Computed values

compound	theory	volume of the unit cell [Å³]	number of atoms in the cell
antiperovskite La$_{3}$SnC	r2SCAN	142.4	5